Task: estimate the r²SCAN result for Cu2SO4 in C2/c.
Answer: volume of the conventional unit cell 362.9 Å³ and number of formula units Z 4

Q: What does mBEEF give for TiCu3 in Pm-3m?
A: The unit-cell volume (4 atoms) is 52.12 Å³.

Q: What does r²SCAN give for La2NiP in Cmcm?
A: The conventional cell volume is 423.2 Å³ and the number of atoms in the cell is 16.

Q: What does r2SCAN+rVV10 give for Cs2PdAuBr6 in I4/mmm?
A: The unit cell volume (Z = 2) is 604.4 Å³.

Q: What does PET-OMat-S (machine-learned potential) give for PdNiGeSi in Pmn2_1?
A: The unit cell volume (Z = 2) is 115.3 Å³ and the volume per atom is 14.41 Å³.

Task: estimate the GGA-PBEsol result for antiperovskite Rb3AuO in Pm-3m.
Answer: unit cell volume 164.3 Å³ and number of atoms in the cell 5

Q: What does r²SCAN give for Ti6O2N in P-31m?
A: The unit cell volume (9 atoms) is 109.0 Å³.

Task: estimate the SevenNet-0 (machine-learned potential) result for Si5Ge3Sn2 in Cm.
Answer: cell volume V 478.8 Å³ and number of formula units Z 2

Q: What does r2SCAN+U give for Cd2Ni3O8 in C2/m?
A: The volume of the conventional unit cell is 279.5 Å³ and the number of formula units Z is 2.

Task: estimate the r²SCAN result for Sc3Zr2N4 in C2/m.
Answer: unit cell volume (Z = 2) 235.8 Å³ and volume per atom 13.10 Å³

Task: estimate the r²SCAN result for LiMgCd3InO6 in Fdd2.
Answer: conventional cell volume 1133 Å³ and number of formula units Z 8

Q: What does r2SCAN+U give for Cu4V3O8 in R3?
A: The unit cell volume (hexagonal axes, 45 atoms) is 510.8 Å³.

Task: estimate the MS2 result for cubic perovskite CsCdBr3 in Pm-3m.
Answer: conventional cell volume 170.3 Å³ and number of atoms in the cell 5

Q: What does r²SCAN give for BaCdF4 in Cmcm?
A: The conventional cell volume is 433.6 Å³, the number of formula units Z is 4 and the volume per atom is 18.06 Å³.

Task: estimate the PET-MAD-S 1.6 (machine-learned potential) result for VMoN2 in P-6m2.
Answer: conventional cell volume (4 atoms) 37.27 Å³

Task: estimate the r²SCAN result for Rh3Zn2Al in Cmmm.
Answer: unit cell volume (24 atoms) 317.5 Å³

Task: estimate the r2SCAN+rVV10 result for HgGeS in Pmmn.
Answer: volume of the unit cell (Z = 2) 142.6 Å³

Task: estimate the GGA-PBEsol result for MgY2ScN in P4/mmm.
Answer: unit cell volume 104.6 Å³ and number of atoms in the cell 5

Task: estimate the BEEF-vdW result for Zr5CdPb3 in P63/mcm.
Answer: unit cell volume (18 atoms) 419.0 Å³ and volume per atom 23.28 Å³

Q: What does r²SCAN give for Sr3FeBi2O9 in P-3m1?
A: The volume of the unit cell is 212.9 Å³ and the number of formula units Z is 1.

Q: What does r²SCAN give for Zn6Mn5Ge3N14 in P3?
A: The cell volume is 317.2 Å³ and the number of atoms in the cell is 28.

Q: What does r²SCAN give for ScZrAl19B42 in Pm?
A: The cell volume is 545.0 Å³, the number of formula units Z is 1 and the volume per atom is 8.650 Å³.

Q: What does r²SCAN give for ZrTi3Sb2P2 in P3m1?
A: The conventional cell volume is 150.6 Å³, the number of atoms in the cell is 8 and the volume per atom is 18.83 Å³.

Task: estimate the PET-OMAD-S (machine-learned potential) result for NaCl-type ScSe.
Answer: unit cell volume (Z = 4) 157.1 Å³